Simulation summary

Ta3C2 in P-3m1
functional: r2SCAN meta-GGA
lattice mismatch strain on AlN(0001) (best symmetry-preserving match): 0.7 %
minimal coincident interface area (MCIA) with AlN(0001) at 2% tolerance: 8 Å²
misfit strain for the best simple symmetry-preserving match to AlN(0001): 0.7 %
misfit strain for the best simple lattice match to AlN(0001): 0.7 %